Calculated properties

We ran r²SCAN+U on rhombohedral In₃CrF₆(112̄0) surface (space group No. 148) (outermost layer In, subsurface In, 4 F, In and F, from the bulk band edges) and found that its VBM depth below vacuum is 4.49 eV.
We ran r2SCAN on trigonal Ti₄In₂CN (space group No. 164) and found that its main component Vzz of the EFG tensor at N is -0.31 ×10²¹ V/m², its N quadrupolar asymmetry parameter ηQ is 0.00, its abs(CQ) for N is 0.153 MHz and its frequency of the uppermost N NQR line is 0.115 MHz.
We ran HSE06 on Co₃(BO₃)₂ kotoite and found that its calculated Eg (direct) is 4.46 eV, its D_calc is 4.68 g cm⁻³ and its E_hull (compound itself excluded from the hull) is 28 meV per atom.
When β-YbBO₃ (T/K = 300) is calculated with r2SCAN, the phonon thermal conductivity in the a direction inside one 100 nm grain is 3.9 W m⁻¹ K⁻¹, the lattice thermal conductivity along the b axis within a single 100 nm grain is 3.9 W m⁻¹ K⁻¹ and the c-axis lattice thermal conductivity of a single 100 nm grain is 4.0 W m⁻¹ K⁻¹.
We ran r2SCAN on tetragonal BaLa₄In₅ (space group No. 123) and found that its reflectance at a wavelength of 450 nm is 57 %, its reflectance at a wavelength of 550 nm is 62 %, its reflectance at a wavelength of 633 nm is 59 % and its reflectance at a wavelength of 650 nm is 59 %.
We ran r²SCAN+rVV10 shifted to the HSE06 gap on rhombohedral BaCaSe₂ (space group No. 166) and found that its refractive index at 589 nm (E ⊥ c) is 2.35 and its refractive index at 589 nm for light polarized along c is 2.37.
We ran HSE06 on monoclinic NaLiInF₅ (space group No. 15) and found that its calculated Eg (direct) is 7.36 eV and its calculated band gap including spin-orbit coupling is 7.27 eV.
When NaSr4Sb3O12 (space group P21/c) is calculated with r2SCAN (remark: without LO-TO splitting), the top zone-centre optical mode is 767 cm-1.
We ran r2SCAN on hexagonal Sr₅Al₅Ge (space group No. 187) and found that its elastic shear modulus is 23.2 GPa, its Young's modulus E is 58.1 GPa, its transverse contraction ratio is 0.25, its D_calc is 3.48 g cm⁻³, its bulk modulus (K) is 39.0 GPa and its universal anisotropic index is 0.03.
We ran HSE06 on monoclinic C₉H₉BrO₃ (space group No. 4) and found that its calculated Eg (direct) is 4.80 eV and its calculated band gap including spin-orbit coupling is 4.60 eV.
When orthorhombic ScMn₆Ga₆ (space group No. 44) is calculated with r2SCAN, the logarithmic volume derivative of the magnetic moment is 1.08 and the bulk modulus (K) is 83.1 GPa.
When monoclinic ScAg₈In₂ (space group No. 12) is calculated with r2SCAN, the unscreened Drude ħω_p is 4.60 eV, the smallest principal Drude plasma energy ħω_p is 3.96 eV, the lowest plasmon frequency is 9.10 eV, the localised surface plasmon Q factor (−ε1/ε2) for 633 nm light is 0.64, the solar absorptance of an opaque sample is 28 % and the daylight transmission at 10 nm thickness is 20 %.
When tetragonal YVO₄(100) on a rhombohedral KHoS₂(0001) substrate is calculated with r²SCAN+rVV10 with HSE06 band edges (remark: 4f levels left out), the valence band step from KHoS₂ to YVO₄ is -3.87 eV and the conduction band step from KHoS₂ to YVO₄ is -2.59 eV.
When the (10-11) surface of Ba6NiPd (space group P-31c) (ending in half a plane of Ni over Ba) is calculated with r2SCAN, the WF is 2.25 eV.
When trigonal CuSbTeO₆ (space group No. 163) is calculated with r2SCAN, the ΔEf is -1.04 eV atom⁻¹.
When rhombohedral YZnAsO (space group No. 166) is calculated with r2SCAN, the specific isochoric heat capacity cv at T = 298 K is 0.366 J/g·K.
When Cr2Pu5S12 (space group C2/m) is calculated with r2SCAN, the magnitude of the spin contribution to the chromium magnetic moment in the presence of SOC is 2.65 μ_B, the magnitude of the spin contribution to the sulfur magnetic moment in the presence of SOC is 0.10 μ_B and the total spin magnetization with SOC is 27.24 μB per formula unit.
We ran r2SCAN on monoclinic Tm(SO₄)(OH) (space group No. 14) and found that its ΔEf is -2.31 eV atom⁻¹.
We ran r2SCAN on tetragonal NiPd₃Al₄ (space group No. 123) and found that its ħω_p is 7.40 eV, its root-mean-square Fermi velocity is 9.40 ×10⁵ m/s, its ρ·λ is 8.59 ×10⁻¹⁶ Ω m², its smallest principal plasma frequency is 6.99 eV, its maximum plasma frequency is 7.60 eV and its best-axis ρλ is 8.09 ×10⁻¹⁶ Ω m².
We ran HSE06 on monoclinic CaMn₄O₈ (space group No. 12) and found that its calculated Eg (direct) is 3.13 eV.
When monoclinic Sr₂LaSi (space group No. 15) is calculated with r2SCAN (remark: the magnetic order is undecided), the magnetization M is 0.04 μB per atom.
When tetragonal Mg₂ZrIn (space group No. 123) is calculated with PBEsol (remark: without LO-TO splitting), the top zone-centre optical mode is 238 cm-1.
We ran r²SCAN+U+rVV10 on orthorhombic K₂Cu₂Cl₅ (space group No. 46) and found that its charge-current spin polarization Pj is 2 %.
When electrons in Ba4Ti3O10 (space group I4/mmm) is calculated with HSE06 + spin-orbit coupling, the S (900 K, doping 1e+18 cm⁻³) is -644 μV/K, the S (900 K, doping 1e+19 cm⁻³) is -446 μV/K, the S (900 K, doping 1e+20 cm⁻³) is -250 μV/K and the S (900 K, doping 1e+21 cm⁻³) is -93 μV/K.